Q: What does PET-OMat-S (machine-learned potential) give for BaScSi in P4/nmm?
A: The volume of the unit cell is 178.1 Å³, the number of formula units Z is 2 and the volume per atom is 29.68 Å³.

Q: What does r2SCAN give for LuPtAl in P-62m?
A: The unit-cell volume (9 atoms) is 168.8 Å³.

Q: What does PBEsol give for HfZrCoSi2 in I-4m2?
A: The unit cell volume is 162.0 Å³ and the number of atoms in the cell is 10.

Q: What does MACE-MPA-0 (machine-learned potential) give for Mg4Ni3 in C2/m?
A: The conventional cell volume is 228.8 Å³, the number of formula units Z is 2 and the volume per atom is 16.34 Å³.

Task: estimate the PBEsol result for Fe2PtPdNi4 in Pmmm.
Answer: unit cell volume 94.93 Å³ and number of formula units Z 1

Q: What does r2SCAN+rVV10 give for GaTiSbO6 in P-31c?
A: The volume of the conventional unit cell (18 atoms) is 184.9 Å³.

Q: What does r2SCAN give for Sr2As2O7 (strontium pyroarsenate) in C2/m?
A: The unit-cell volume (22 atoms) is 357.1 Å³.

Q: What does rSCAN give for Hf3TiRh4P4 in P-43m?
A: The volume of the unit cell is 202.5 Å³, the number of atoms in the cell is 12 and the volume per atom is 16.88 Å³.